Simulation summary

DFT-r2SCAN predicts that TiRuIrAl (space group F4̄3m) has a cell volume V (Z = 4) of 222.6 Å³.
DFT-r2SCAN gives Al₃NAs₂ (space group P3m1) a cell volume V of 220.4 Å³ and a number of formula units Z of 2.
DFT-r2SCAN predicts that LaGeBi (space group Cmcm) has a cell volume V of 345.4 Å³ and a number of formula units Z of 4.
DFT-PBEsol gives InGa₄N₄Sb (space group R3m) a cell volume V (hexagonal axes) of 450.6 Å³, a number of atoms in the cell of 30 and a volume per atom of 15.02 Å³.
DFT-r2SCAN gives Sn₃PbCl₈ (space group Cm) a cell volume V (Z = 2) of 721.6 Å³ and a volume per atom of 30.07 Å³.
SCAN+rVV10 predicts that InNi₂Sn (space group P4/mmm) has a cell volume V of 59.78 Å³ and a number of atoms in the cell of 4.
DFT (LDA) predicts that Al₃GaP₄ (space group P4̄3m) has a cell volume V of 159.5 Å³ and a number of formula units Z of 1.
r2SCAN+D3 gives Ba4B11O20F (space group Cmc21) a cell volume V (Z = 4) of 1725 Å³ and a volume per atom of 11.98 Å³.
PET-OMAD-S (machine-learned potential) predicts that Sc₂InN₃ (space group P3̄m1) has a cell volume V of 69.67 Å³, a number of formula units Z of 1 and a volume per atom of 11.61 Å³.
r2SCAN+rVV10 predicts that beta-K2SO4-type Cs2SeO4 (space group Pnma) has a cell volume V of 589.7 Å³ and a number of atoms in the cell of 28.
DFT-PBE predicts that TiSi₄C₅ (space group R3m) has a cell volume V (hexagonal axes) of 331.0 Å³ and a number of atoms in the cell of 30.
DFT-r2SCAN predicts that Cd₄OF₆ (space group P4̄3m) has a cell volume V (Z = 1) of 162.5 Å³ and a volume per atom of 14.77 Å³.
DFT (LDA) predicts that Cu₂AuZn₃ (space group P4/mmm) has a cell volume V (Z = 1) of 77.68 Å³ and a volume per atom of 12.95 Å³.
DFT-r2SCAN gives ZnAl₂GeN₄ (space group Pmn2₁) a cell volume V of 173.9 Å³ and a number of formula units Z of 2.
DFT-PBEsol predicts that MoRe₃ (space group P6̄m2) has a cell volume V of 59.11 Å³ and a number of atoms in the cell of 4.
DFT-PBEsol predicts that Cd2SO (space group P4/mmm) has a cell volume V of 65.65 Å³ and a number of atoms in the cell of 4.
SCAN+rVV10 predicts that SnZnS₂ (space group P6₃mc) has a cell volume V of 184.9 Å³ and a number of formula units Z of 2.
DFT-r2SCAN gives Mo₄Ir₅Ge (space group Pmma) a cell volume V of 292.8 Å³ and a number of formula units Z of 2.
DFT-r2SCAN predicts that BaMgAuGa₂ (space group Imm2) has a cell volume V of 236.5 Å³, a number of formula units Z of 2 and a volume per atom of 23.65 Å³.
DFT-r2SCAN gives dolomite-type MgCdC₂O₆ (space group R3̄) a cell volume V (hexagonal axes) of 309.3 Å³ and a number of atoms in the cell of 30.
DFT-r2SCAN gives TlInTe₂ (space group I4̄m2) a cell volume V (8 atoms) of 285.8 Å³.
revTPSS predicts that SnSi₃C₄ (space group P3m1) has a cell volume V of 93.58 Å³, a number of formula units Z of 1 and a volume per atom of 11.70 Å³.
r2SCAN+SOC gives ScZrSnC (space group P6̄m2) a cell volume V (Z = 2) of 145.0 Å³.
DFT-PBEsol predicts that Mo₂SnC (space group R3m) has a cell volume V (hexagonal axes, 12 atoms) of 173.3 Å³ and a volume per atom of 14.44 Å³.